formula & symmetry & case & method & result & measured \\
\hline
magnesium nickel oxide (MgNi$_2$O$_4$) & #141 & - & HSE & ε$_∞$ 5.33; optical index n 2.31; n$_{max}$ − n$_{min}$ 0.264; sub-bandgap reflectance 0.157; electronic polarisability 9.84 Å³ per formula unit & - \\
lanthanum zinc tin selenide (La$_2$ZnSnSe$_5$) & #36 & - & HSE & theoretical minimum vertical gap between the valence and conduction bands 1.30 eV; theoretical E$_{gap}$ with SO coupling 0.92 eV; theoretical spin-orbit-corrected direct band-gap energy 1.29 eV & - \\
ZrNi$_6$Al intermetallic & #123 & - & r²SCAN & absorption cross section per particle volume (C$_{abs}$/V) for a small sphere immersed in water, 400 to 700 nm 13 μm²/μm³; absorption cross section per particle volume (C$_{abs}$/V) for a small sphere immersed in water, 700 to 1350 nm 2.7 μm²/μm³ & - \\
cesium lanthanum fluoride (Cs$_2$LaF$_5$) & #63 & - & PBE0 & theoretical band gap E$_g$ 8.83 eV & - \\
barium gadolinium gold selenide (BaGdAuSe$_3$) & #63 & - & r2SCAN+rVV10 & elastic shear modulus 25.8 GPa; modulus of elasticity 66.5 GPa; Poisson's ratio 0.29; theoretical density 7.56 g/cm³; K 52.4 GPa; universal anisotropy 0.82 & - \\
zinc-blende AlAs & F-43m & - & HSEsol & elastic constant C$_{33}$ 119 GPa; elastic constant C$_{44}$ 57.2 GPa; elastic constant C$_{66}$ 57.2 GPa & C44 = 59 GPa \\
CaIr$_2$SiAs & #129 & - & r²SCAN & electron occupation of the 4p subshell per arsenic atom 3.6; occupied As 4p band centre relative to E$_F$ -4.84 eV & - \\
Te$_4$O$_9$ & #148 & sulfur at the oxygen position, at (0.03, 0.18, 0.9), Wyckoff 18f & HSE & E(4+/2+) - E$_{VBM}$ 1.41 eV; E$_{CBM}$ - E(4+/2+) 2.17 eV; E(2+/0) - E$_{VBM}$ 1.41 eV; E$_{CBM}$ - E(2+/0) 2.16 eV & - \\
potassium lanthanum fluoride (KLaF$_4$) & #123 & - & AM05 & cell volume per atom 17.2 Å^3/atom & - \\
Fm-3m CaSe(100) on P-62m SrP(10-10) & - & - & r2SCAN+rVV10 with HSE06 band edges & valence band offset (CaSe relative to SrP) -1.51 eV; conduction band offset (CaSe relative to SrP) 0.20 eV & - \\
zinc indium sulfide (ZnIn$_2$S$_4$) & #10 & - & r2SCAN+rVV10 shifted to the HSE06 gap & theoretical absorption onset relative to the band gap 0.12 eV; lowest photon energy with direct absorption coefficient α$_{dir}$ ≥ 10 μm⁻¹ 3.60 eV; coefficient of direct absorption for 589 nm light 0.00 per μm; ideal PCE at 0.5 μm absorber thickness (direct transitions only) 8.9 % & - \\
Sc6SiP2Te3 & C2/m & - & r²SCAN & C$_{46}$ -6.2 GPa & - \\
Tl2SeS4 & C2/m & - & r2SCAN+rVV10 & E$_{hull}$ 31 meV/atom; cohesive energy E$_c$ 2.99 eV atom⁻¹; theoretical density 5.89 g/cm³; ΔE$_f$ with SOC -0.132 eV atom⁻¹ & - \\
Mn$_3$OF$_8$ & #2 & - & r2SCAN+U & mean atoms-in-molecules (AIM) charge on Mn 2.10 e; mean atoms-in-molecules (AIM) charge on O -0.88 e; mean atoms-in-molecules (AIM) charge on F -0.68 e & - \\
(1 0 1) LaSeCl surface & #62 & Cl termination above La, from the bulk band edges & r2SCAN+rVV10 & surface electron affinity χ 4.08 eV & - \\
Cs$_2$SeBr$_2$F$_4$ & #139 & - & r2SCAN+rVV10 shifted to the HSE06 gap & long-wavelength refractive index 2.19; ε$_∞$ 4.78; birefringence Δn at long wavelengths 1.124; birefringence at 589 nm 3.385; lowest photon energy with direct absorption coefficient α$_{dir}$ ≥ 1 μm⁻¹ 2.27 eV; theoretical absorption onset relative to the band gap 0.00 eV & - \\